Calculated properties

We ran DFT-r2SCAN on RbSF5 (Pnma, No. 62) and found that its Rb RMS displacement per axis at 298 K is 0.196 angstrom, its S RMS displacement per axis at 298 K is 0.171 angstrom and its F RMS displacement per axis at 298 K is 0.217 angstrom.
We ran SevenNet-l3i5 (machine-learned potential) on ordered CdSnAs0.5Sb1.5 (C2, No. 5) (under uniaxial strain of +3% in the [100] direction, other dimensions fixed) (remark: without LO-TO splitting) and found that its highest phonon wavenumber at q = 0 (without LO–TO splitting) is 177 cm⁻¹.
When Sr(NO3)2 (Fdd2, No. 43) is calculated with DFT-r2SCAN (remark: without LO-TO splitting), the highest phonon wavenumber at q = 0 (without LO–TO splitting) is 1477 cm⁻¹.
When conduction electrons in alpha-SbO2 is calculated with HSE06 + SOC, the S at carrier concentration 1e+18 cm⁻³ and T = 900 K is -652 μV/K, the S at carrier concentration 1e+19 cm⁻³ and T = 900 K is -454 μV/K, the S at carrier concentration 1e+20 cm⁻³ and T = 900 K is -258 μV/K and the S at carrier concentration 1e+21 cm⁻³ and T = 900 K is -87 μV/K.
When hole carriers in Mg2ZnWN4 (I-42m, No. 121) is calculated with r2SCAN + SOC, the peak thermoelectric power factor per relaxation time at room temperature is 27 ×10¹⁰ W/(m K² s), the peak thermoelectric power factor per relaxation time at 600 K is 52 ×10¹⁰ W/(m K² s) and the peak thermoelectric power factor per relaxation time at 900 K is 62 ×10¹⁰ W/(m K² s).
We ran r2SCAN+U on stoiberite (Cu5V2O10) and found that its K0 is 53 GPa.
When CaPtO3 (Cmcm) is calculated with r2SCAN + SOC, the Sa (undoped, 900 K) is -908 μV/K, the Seebeck coefficient Sb of the undoped material at 900 K is -1034 μV/K and the intrinsic c-axis thermopower at 900 K is 893 μV/K.
We ran DFT-r2SCAN on Ba3Rh2Al3 (Pnma, No. 62) and found that its volume is 26.6 A^3/atom.
When Ag2CuVTe4 (P-42m, No. 111) is calculated with HISS, the computed band gap is 1.39 eV.
We ran DFT-r2SCAN on oxygen-site nitrogen next to fluorine at an interstitial site in InGaZnO4 (P2/m, No. 10) (ordered alloy) (remark: N_O–F_i(0) can rearrange into a lower defect; the host may rearrange around N_O–F_i(0); N_O–F_i can rearrange into a lower defect; F_i can rearrange into a lower defect) and found that its Eb (positive if bound) for N_O^{0} + F_i^{0} → (N_O–F_i)^{0} is 0.85 eV.
We ran DFT-HSE06 on ordered ZnS0.25Se0.75 (Pmm2, No. 25) and found that its speed of sound (shear waves, polycrystal) is 2.484 km s⁻¹ and its elastic-constant Debye temperature TD is 293.2 K.
When a neutral Ba interstitial in Ba8RhPt3 (R-3m) (24-atom cell, from the pure elements) is calculated with MACE-MPA-0 (machine-learned potential), the ΔEf is 1.56 eV.